Computed values

compound & symmetry & case & expt. & theory & remark & result \\
\hline
Co$_{4}$Mg$_{9}$La$_{11}$ & Cmmm & - & - & r²SCAN & - & calculated band gap 0.00 eV \\
Ga$_{3}$MgLaO$_{7}$ & Cmm2 & - & - & HSE06 & - & calculated least direct gap 4.67 eV \\
NiScNS & P4/mmm & - & - & GGA-PBEsol & - & formation energy -0.92 eV/atom \\
Ga$_{3}$ZnMg$_{12}$ & P4/mmm & - & - & r²SCAN & - & bulk modulus 47 GPa \\
TaNaSiO$_{5}$ & C2/c & - & - & r2SCAN shifted to the HSE06 gap & - & refractive index at long wavelengths 1.83; electronic permittivity 3.34; refractive index at 589 nm 1.86; birefringence at long wavelengths 0.098; birefringence at 589 nm 0.109; Abbe number 36 \\
WTiS$_{2}$Se$_{2}$ & P$\bar{3}$m1 & +0.5% (0001) biaxial strain & - & HSE06+D3(BJ) & - & volume 18.7 Å³/atom \\
Ga$_{3}$AuPd$_{4}$Ba$_{2}$ & P$\bar{4}$m2 & - & - & r²SCAN & - & colour CIELAB (L*) 79; colour CIELAB (a*) 3; colour CIELAB (b*) 8; colour CIELAB (C*) 8 \\
Al$_{3}$GaIn$_{4}$Ba$_{2}$ & P$\bar{4}$m2 & - & - & r²SCAN & - & interband ε2 (3 eV) 16; interband ε2 (5 eV) 4.2 \\
PtS$_{2}$ & Pbca & isolated sheet, 4 layers thick & - & rev-vdW-DF2 & - & cleavage energy 0.39 J/m2 \\
CrNa$_{5}$Cl$_{8}$ & Cmmm & - & - & r2SCAN+U+rVV10 & - & mean Bader charge (Na) 0.88 e; mean Bader charge (Cr) 1.67 e; mean Bader charge (Cl) -0.76 e \\
LuV$_{0.25}$P$_{0.75}$O$_{4}$ & I4$_{1}$/amd & random solid solution & - & r²SCAN & - & mixing energy 3.6 meV/atom; interaction parameter 0.115 eV per shared site; density 6.46 g/cm³; volume above Vegard's law 0.1 % \\
NbN(001) (rock salt type) with a Pd(111) overlayer & - & - & - & r2SCAN+rVV10 & - & work of separation 3.04 J/m²; work of adhesion (at most twice the metal's surface energy) 3.04 J/m²; contact angle 52 degrees; spacing 2.11 Å \\
SrAg2Si2 & P4/nmm & - & - & r²SCAN & - & mean Bader basin volume (Sr) 18.5 Å³; mean Bader basin volume (Ag) 21.5 Å³; mean Bader basin volume (Si) 20.4 Å³ \\
Bi2Ta3Se6 & P63/mcm & - & - & r2SCAN+rVV10 & - & calculated band gap 0.00 eV \\
VMnF$_{5}$ & Immm & - & - & r2SCAN+U & - & gap slope with pressure -5.1 meV/GPa; calculated gap slope with log volume 0.47 eV; calculated least direct gap slope with log volume 0.39 eV; log moment slope with log volume 0.03; hydrostatic bulk modulus 90.6 GPa \\
RuVNb$_{14}$ & P4/mmm & - & - & r²SCAN & - & mean Bader charge (Nb) 0.08 e; mean Bader charge (V) 0.25 e; mean Bader charge (Ru) -1.44 e \\
Bi$_{4}$Te$_{3}$ & R$\bar{3}$m & - & Bi4Te3 (pilsenite, R-3m): density = 8.45 g/cm³ & r2SCAN+rVV10 & - & shear modulus 18.7 GPa; Young's modulus 47.2 GPa; Poisson ratio 0.26; density 8.24 g/cm³; hydrostatic bulk modulus 30.6 GPa; universal anisotropy index 2.0 \\
NiRhZnIn & Pmmm & - & - & r²SCAN & - & unscreened plasma energy of free electrons 4.69 eV; least unscreened plasma energy over polarisations 4.06 eV; lowest plasmon 12.89 eV; plasmonic quality −ε1/ε2 at 633 nm 0.26; sunlight absorbed by an opaque piece 40 %; daylight through a 10 nm film 31 % \\
α-Ta(100)/HfO$_{2}$(010) (Pbca) stack & - & - & - & r2SCAN+rVV10 & this method failed a lab check: work of separation & work of separation 2.77 J/m² \\
CdCoSnO4 & Imma & - & - & r2SCAN+U & - & mean spins with what they induce (Co) 3 μB \\
MnSrBaSe$_{3}$ & Pnma & - & - & r2SCAN+rVV10 & - & energy above hull 12 meV/atom; cohesive energy 4.53 eV/atom; density 5.02 g/cm³ \\
BiCuPtS3 & P212121 & holes & - & r2SCAN with spin–orbit coupling & The undoped crystal's own electrons and holes change the coefficient by 10 μV/K or more up to 10¹⁹ per cm³ at 600 K and up to 10²⁰ at 900 K, and the second set's often at heavier doping and lower temperature too. Those values, of which some even have their sign reversed, hang on the gap, and on giving electrons and holes the same relaxation time. r2SCAN usually makes a gap too narrow & Seebeck coefficient at 600 K (doping 1e+19 per cm³) 446 μV/K; Seebeck coefficient at 600 K (doping 1e+20 per cm³) 308 μV/K; Seebeck coefficient at 600 K (doping 1e+21 per cm³) 134 μV/K \\
MoGaYO$_{6}$ & P$\bar{6}$c2 & - & - & r²SCAN & - & density 5.30 g/cm³; energy above competing phases 114 meV/atom; cohesive energy 5.85 eV/atom \\
RhSrGe$_{3}$ & I4mm & pressure: 7.5 GPa & - & SevenNet-0 (machine-learned potential) & - & lowest optical phonon at the zone centre (negative if imaginary) 52.68 cm⁻¹ \\